crystal  symmetry  system  method  computed smallest direct gap [eV]
trigonal AgNa2Cl3  P-3m1  keeping the KNa2Cl3 lattice  AK13  4.975